- ditungsten nitride [P6<sub>3</sub>/mmc]: DFT (r2SCAN) total magnetic moment per formula unit 0.00 μB
- Co<sub>9</sub>CuSn<sub>2</sub> [P-3m1]: hybrid DFT (HSE06) (remark: another spin order may be lower) total magnetic moment per formula unit 16.61 μB
- Zn<sub>5</sub>Ga<sub>16</sub>O<sub>2</sub>N<sub>18</sub> [Cm]: DFT (r2SCAN) total magnetic moment per formula unit 0.00 μB
- β-trilithium vanadate: DFT (r2SCAN) total magnetic moment per formula unit 0.00 μB